Ba2PdGa4Ge3 (space group P-4m2); DFT-r2SCAN; plasma frequency: 2.94 eV; √⟨v_F²⟩: 4.76 ×10⁵ m/s; ρλ: 31.0 ×10⁻¹⁶ Ω m²; minimum plasma frequency: 1.52 eV; ħω_p (max): 3.44 eV; product of resistivity and electron mean free path along the most favourable axis: 23.6 ×10⁻¹⁶ Ω m²
Sc2RhIr11Sn2B2 (space group P4mm), (102) surface; DFT-r2SCAN; surface energy: 2.32 J/m2
LiZn5BeAl3As2S8 (space group P1); DFT-r2SCAN; atomic volume: 19.7 Å3/atom
ScSbSe (space group P4/nmm, tetragonal), (110) face, 13.4 Å thick; DFT-HSE06 (remark: doubtful: it includes the strain energy of another functional's geometry); surface energy: 0.44 J/m2
NiAs-type vanadium phosphide (space group P6_3/mmc, hexagonal); DFT-r2SCAN; imaginary part of the interband dielectric function at 0.5 eV: 36; imaginary part of the interband dielectric function at 0.75 eV: 37; imaginary part of the interband dielectric function at 1 eV: 32; imaginary part of the interband dielectric function at 1.25 eV: 32; imaginary part of the interband dielectric function at 1.5 eV: 29; imaginary part of the interband dielectric function at 2 eV: 18
monoclinic zirconium dioxide (space group P2_1/c, monoclinic), Ti–Ga complex (Ti(Zr)–Ga(Zr)); DFT-HSE06 (remark: the host may rearrange around Ga_Zr–Ti_Zr(+1); a level of Ga_Zr–Ti_Zr may be missing); (0/1+) level relative to the valence band maximum: 0.62 eV; (0/1+) level's depth below the conduction band minimum: 4.59 eV
PdGeS3 (space group C2/m, monoclinic); MVS; onset energy of strong light absorption (abs. coeff. 10/μm): 2.078 eV; reflectance at 589 nm: 30.35 %; refractive index at a wavelength of 589 nm: 3.369; 589 nm extinction coefficient: 0.508; refractive index at a wavelength of 193 nm: 2.359; 193 nm extinction coefficient: 1.411
IrCo3 (space group Imm2, orthorhombic); DFT-r2SCAN; imaginary part of the interband dielectric function at 3 eV: 18; imaginary part of the interband dielectric function at 5 eV: 6.4
CdCu2SiSe3S (space group Cm, monoclinic); DFT-r2SCAN; largest longitudinal component of the piezoelectric stress tensor in any direction: 0.25 C/m2; largest longitudinal piezoelectric charge coefficient: 3.2 pC/N; maximum shear piezoelectric response d_shear: 6.6 pC/N; hydrostatic charge coefficient d_h (absolute value): 0.9 pC/N; piezoelectric voltage constant g_33 maximized over crystal orientation: 33.2 mV m/N; largest electromechanical coupling k_t²: 0.6 %
SrMg2Ag4 (space group I4/mmm); DFT-PBEsol; atomic volume: 20.6 Å3/atom
PtMn2Ba4O10 (space group Cmce, orthorhombic); r²SCAN+U; convex hull distance ΔE_hull: 0.0 meV atom⁻¹; ρ: 6.86 g/cm^3; heat of formation with spin-orbit effects included: -2.403 eV per atom
NiS6F2 (space group C2/m, monoclinic); r²SCAN+rVV10; maximum phonon frequency: 647 cm^-1; ω_LO,max at Γ: 647 cm^-1; average phonon wavenumber: 260 cm^-1; first-moment Debye temperature: 499 K; maximum phonon gap width Δω_max: 79 cm^-1; E_ZPE: 48.4 meV atom⁻¹
Zr6CN2 (space group P-31m), neutral Zr vacancy, 27-atom cell, from the pure elements; TM (remark: doubtful: it includes the strain energy of another functional's geometry); defect formation energy: 4.23 eV
CdI2-type rhodium ditelluride; r²SCAN+rVV10; real part of the dielectric function at 633 nm: -0.02; imaginary part of the relative permittivity at 633 nm: 21
BaNi12B6 (space group R-3m); DFT-r2SCAN; mean onsite force constant of the barium atoms: 108 N/m; mean onsite force constant of the nickel atoms: 190 N/m; mean onsite force constant of the boron atoms: 163 N/m
CuGa (space group Pnma); DFT-r2SCAN; atomic volume: 14.0 Å3/atom
Mn6O7F5 (space group Cm); DFT-HSE06; electronic part of the relative permittivity (ε_el): 4.53; refraction index: 2.13; linear birefringence: 0.550; reflectance in the transparent region below the gap: 0.130; electronic polarisability: 25.5 Å³ per formula unit
zirconyl sulfate (space group Pnma, orthorhombic); DFT-r2SCAN; S–O nearest-neighbor distance: 1.46 Å; Zr–O nearest-neighbor distance: 1.93 Å
Cu7Pd2Ca3 (space group R-3m, rhombohedral); DFT-r2SCAN; real part of the dielectric function at 633 nm: -6.8; imaginary part of the relative permittivity at 633 nm: 11
hafnia (space group Pca2_1, orthorhombic), vacancy–Al complex (Vac(O)–Al(Hf)); DFT-HSE06; complex binding energy (Fermi level in the middle of the gap, energy cost of separating the pair): 1.24 eV; complex binding energy (neutral pair from neutral constituents, energy cost of separating the pair): 3.72 eV
Pb4CaS5 (space group Immm, orthorhombic); PET-OMAD-S (machine-learned potential); frequency of the lowest Γ-point optical mode (negative values denote imaginary frequencies): 38.37 cm^-1
SnY4GeN (space group Cmcm, orthorhombic); DFT-r2SCAN; atomic volume: 24.0 Å3/atom
C6H10O2S (space group Pnma, orthorhombic); r²SCAN+rVV10; convex hull distance ΔE_hull: 211 meV atom⁻¹; atomization energy per atom: 4.35 eV per atom; ρ: 1.45 g/cm^3
Ag2InAlTe4 (space group I-4), Pb substituting for In, 1 in 5; DFT-r2SCAN; net spin magnetisation per cell: 1 μ_B; highest spin magnetic moment among all atomic sites: 0.110 μ_B